Simulation summary

## Nb2RhIr (space group P4/mmm)
r2SCAN meta-GGA results
plasma frequency ωp: 7.59 eV
√⟨v_F²⟩: 6.69 ×10⁵ m/s
ρλ: 6.10 ×10⁻¹⁶ Ω m²
minimum plasma energy ħω_p: 7.49 eV
largest intraband plasma frequency: 7.77 eV
resistivity scaling figure of merit ρλ for the best axis: 5.86 ×10⁻¹⁶ Ω m²